Simulation summary

| Crystal | Symmetry | System | Method | DFT-LDA atomic volume [Å³ per atom] | LDA formation energy [eV atom⁻¹] | Maximum local magnetic moment (LDA) [Bohr magnetons] |
|---|---|---|---|---|---|---|
| monoclinic CaFe₃Al₉ | C2/m, No. 12 | compare: mixture | LDA | 14.34 | -0.333 | 1.17 |